Computed values

Cr23C6-type Ni21Al2B6 by r2SCAN meta-GGA => Al-site V_zz 0.00 ×10²¹ V/m², B-site V_zz 0.24 ×10²¹ V/m², η of the EFG at B 0.00, B quadrupolar coupling magnitude 0.234 MHz, highest ν_NQR(B) 0.117 MHz
CaAgW2O8 (P-1) by r2SCAN meta-GGA => W-site V_zz -18.5 ×10²¹ V/m², η of the EFG at W 0.97
hexagonal Ti2AuN (No. 194) by r2SCAN meta-GGA => Ti-site V_zz 1.62 ×10²¹ V/m², η of the EFG at Ti 0.00, Ti quadrupolar coupling magnitude 9.69 MHz, highest ν_NQR(Ti) 2.08 MHz, N-site V_zz -0.31 ×10²¹ V/m², η of the EFG at N 0.00
tetragonal Ti3CrPd12 (No. 123) by r2SCAN meta-GGA => Cr-site V_zz -1.28 ×10²¹ V/m², η of the EFG at Cr 0.00, Cr quadrupolar coupling magnitude 4.66 MHz, highest ν_NQR(Cr) 2.33 MHz
tetragonal Y2AuSi2 (No. 127) by r2SCAN meta-GGA => Y-site V_zz -4.55 ×10²¹ V/m², η of the EFG at Y 0.84, Si-site V_zz -4.20 ×10²¹ V/m², η of the EFG at Si 0.47
trigonal KPbInBr6 (No. 163) by r²SCAN+rVV10 => In-site V_zz -0.33 ×10²¹ V/m², η of the EFG at In 0.00, In quadrupolar coupling magnitude 6.19 MHz, highest ν_NQR(In) 1.03 MHz, Br-site V_zz 21.4 ×10²¹ V/m², η of the EFG at Br 0.86
orthorhombic Sc3PdSi2 (No. 62) by r2SCAN meta-GGA => Pd-site V_zz 17.2 ×10²¹ V/m², η of the EFG at Pd 0.22, Pd quadrupolar coupling magnitude 274 MHz, highest ν_NQR(Pd) 81.6 MHz
Ca2LaCuSe4 (Cmcm) by r²SCAN+rVV10 => Ca-site V_zz 0.69 ×10²¹ V/m², η of the EFG at Ca 0.35, Ca quadrupolar coupling magnitude 0.676 MHz, highest ν_NQR(Ca) 0.143 MHz, La-site V_zz -9.22 ×10²¹ V/m², η of the EFG at La 0.58
orthorhombic Sr2Rh2Ge (No. 43) by r2SCAN meta-GGA => Sr-site V_zz -8.91 ×10²¹ V/m², η of the EFG at Sr 0.75, Sr quadrupolar coupling magnitude 65.7 MHz, highest ν_NQR(Sr) 10.4 MHz, Rh-site V_zz -10.1 ×10²¹ V/m², η of the EFG at Rh 0.18
Nd2AlO3N (I4mm) by r2SCAN meta-GGA => Al-site V_zz 1.03 ×10²¹ V/m², η of the EFG at Al 0.00, Al quadrupolar coupling magnitude 3.67 MHz, highest ν_NQR(Al) 1.10 MHz, N-site V_zz -1.37 ×10²¹ V/m², η of the EFG at N 0.00
triclinic ZnCoO(PO4) (No. 2) by r²SCAN+U => Zn-site V_zz -7.29 ×10²¹ V/m², η of the EFG at Zn 0.32, Zn quadrupolar coupling magnitude 21.5 MHz, highest ν_NQR(Zn) 6.33 MHz, P-site V_zz 1.51 ×10²¹ V/m², η of the EFG at P 0.87
Sc2Pt3Ge2 (Pbam) by r2SCAN meta-GGA => Sc-site V_zz 1.36 ×10²¹ V/m², η of the EFG at Sc 0.99, Sc quadrupolar coupling magnitude 7.24 MHz, highest ν_NQR(Sc) 1.39 MHz, Ge-site V_zz 5.45 ×10²¹ V/m², η of the EFG at Ge 0.71